PBEsol+DMFT gives Ti$_{2}$Ir$_{6}$B [Fm$\bar{3}$m, no. 225] an electronic specific heat coefficient of 7.560 mJ/(mol K²).
DFT (r2SCAN) gives Y$_{8}$C$_{4}$Bi [C2/m, no. 12] a formation energy relative to the convex hull of 67 meV/atom, an E$_{coh}$ per atom of 5.52 eV atom⁻¹, a D(E$_{F}$) of 0.42 per eV per atom, a bare electronic specific heat coefficient γ of 12.9 mJ/(mol K²), a crystallographic density D$_{x}$ of 5.51 g/cm3 and a DFT+SOC formation energy of -0.461 eV atom⁻¹.